Li₆Be₃Si₂Ge (Imm2) by optB88-vdW → conventional cell volume (24 atoms) 290.2 Å³
GaAlP2 (C2/m) by GFN1-xTB (tight binding) → unit-cell volume 369.6 Å³, number of atoms in the cell 16
Péligot's salt (KCrO₃Cl) by r2SCAN meta-GGA → volume of the unit cell 454.8 Å³, number of atoms in the cell 24
K4CdP2 (R-3m) by PET-OMAD-S (machine-learned potential) → volume of the unit cell (hexagonal axes) 735.4 Å³, number of atoms in the cell 21
LiFe2ZnAs2 (Pmma) by DFT (PBEsol) → cell volume V (12 atoms) 167.3 Å³
SrClBr (P4/nmm) by DFT (PBEsol) → cell volume 180.4 Å³, number of formula units Z 2
Ba₂Au₂SnSbGe₄ (Amm2) by HSE03+SOC → unit cell volume (Z = 2) 497.8 Å³
Bi4Se5S (P21/m) by r2SCAN+rVV10 → cell volume V 560.0 Å³, number of formula units Z 2
Cs₃Li₂I₅ (Imm2) by r2SCAN meta-GGA → volume of the unit cell (20 atoms) 854.9 Å³
AcCuMgS₃ (Cmcm) by HSEsol → volume of the conventional unit cell 495.8 Å³, number of formula units Z 4
Pb₂ZrHfO₆ (P4mm) by DFT (PBEsol) → unit-cell volume 142.1 Å³, number of formula units Z 1, volume per atom 14.21 Å³
Zr₂CTe (P6₃/mmc) by r2SCAN meta-GGA → unit cell volume (8 atoms) 145.9 Å³